r2SCAN gives Ca3Mg2Ni13 [R-3m] a maximum local magnetic moment of 0.55 μ_B, a magnetization of 0.22 T, an absolute DOS spin polarization at E_F of 40 % and an E(lowest non-FM order) − E(FM) of 12 meV per magnetic atom.
HSE06 predicts that BaZr4(PO4)6 [R-3] has a clamped-ion dielectric permittivity ε(∞) of 2.77, a refractive index (RI) of 1.66, a n_max − n_min of 0.025, a normal-incidence reflectance below the band gap of 0.062 and an optical polarizability of 46.4 Å³ per formula unit.
r2SCAN gives Ra3SiO5 [I4/mcm] a volume of 18.1 Å3/atom.
r2SCAN shifted to the HSE06 gap gives KAsO3 [P-1] a n(0) of 1.60, a clamped-ion dielectric permittivity ε(∞) of 2.55, a real part of the complex refractive index at 589 nm of 1.61, a static electronic birefringence of 0.036, a double refraction for 589 nm light of 0.037 and a V_d of 48.
r2SCAN+rVV10 with HSE06 band edges predicts that Pm-3m ScAl3(110) on I-42d AgInS2(110) (remark: this method failed a lab check: a barrier's change between two metals on one substrate) has an n-type SBH of -0.13 eV and a p-type SBH of 1.58 eV.
r2SCAN+rVV10 gives C11H15ClN2O3S [P-1] an E_hull of 202 meV/atom, a cohesion energy of 4.61 eV atom⁻¹ and a ρ of 1.56 g cm⁻³.
r2SCAN gives the N–Nb complex (N_S–Nb_W) in 2H-WS2 a binding energy (positive = bound) for N_S× + Nb_W′ → (N_S–Nb_W)′ of -0.09 eV and a binding energy (positive = bound) for N_S′ + Nb_W′ → (N_S–Nb_W)′′ of -0.59 eV.
r2SCAN gives Heusler AgAuZn2 a λ at the reflectance dip of 530 nm and a minimum reflectance of the dip of 47 %.
r2SCAN with HSE06 band edges gives C-site Si in rhombohedral Al4C3 (3a position (0, 0, 0), optimal growth conditions for forming this defect) a charge-state +2 formation energy (E_F at the VB maximum) of 2.25 eV, a charge-state +1 formation energy (E_F at the VB maximum) of 1.74 eV and a charge-state 0 formation energy (E_F at the VB maximum) of 1.48 eV.
HSE06 with spin–orbit coupling predicts that holes in K2NiF4-type Rb2MgF4 [I4/mmm] (remark: The holes are so heavy that they may hop rather than move in bands, which the calculation assumes) has a maximum PF/τ at 300 K of 17 ×10¹⁰ W/(m K² s), a maximum PF/τ at 600 K of 21 ×10¹⁰ W/(m K² s) and a maximum PF/τ at 900 K of 25 ×10¹⁰ W/(m K² s).
r2SCAN predicts that a (101) slab of Ag2GaBTe4 [I-4] has a specific surface energy of 0.28 J m⁻².
r2SCAN+rVV10 predicts that the V3B4(001)/BaZrO3(100) interface has a shortest interfacial contact distance of 1.97 Å and an interface dipole Δ of 0.641 eV.
r2SCAN predicts that Nb2PdAu [Cmmm] has a distance between nearest niobium atoms of 2.81 Å and a first-neighbor distance r(Pd–Au) of 2.81 Å.
PBEsol gives TaRh [P2/m] a lowest optical phonon frequency at Γ (imaginary shown as negative) of 55.73 cm⁻¹.
r2SCAN+rVV10 predicts that Na2TlPuBr6 [R3] has a net magnetization of 0.50 μB per atom.
r2SCAN+U+rVV10 gives Tl2MoOF5 [I4mm] an E_f of -2.30 eV atom⁻¹.
r2SCAN+U predicts that LiMnGeO4 [Imma] has an E_hull of 0.0 meV/atom and a ρ of 4.64 g cm⁻³.
r2SCAN gives CuP4 [P21/c] an unscreened Drude plasma frequency ħω_p of 3.07 eV, a lowest bare plasma energy over all polarisations of 2.85 eV, an α_s (opaque sample) of 59 %, a luminous transmittance of a 10 nm thick film of 38 %, a width of the hyperbolic region of 0.00 eV and an average imaginary part of the interband relative permittivity (800–2500 nm) of 15.
r2SCAN predicts that SmSnF7 [P21/c] (calculated at 300 K) has a κ_L along a of 2.1 W/(m K), a κ_L along b of 2.2 W/(m K) and a κ_ph ∥ c of 2.3 W/(m K).
r2SCAN gives a (101) slab of Y6Co2Ga [Immm] (outermost layer Ga, subsurface YCo) an E_vac − E_F of 3.61 eV.
r2SCAN predicts that La3Ag2Sn4 [C2/m] has a density of states at the Fermi energy of 0.38 per eV per atom.
r2SCAN gives MgTaIr2 [I4/mmm] a volume of 15.4 Å3/atom.
RPA@r2SCAN gives V2IrRh5 [I4/mmm] a mixing enthalpy with respect to Pm-3m VIr3 and Pm-3m VRh3 of -43.54 meV/atom.
r2SCAN+rVV10 predicts that Cs2NpS2Cl2 [I4/mmm] has a conduction-band effective mass of 2.80 m_e.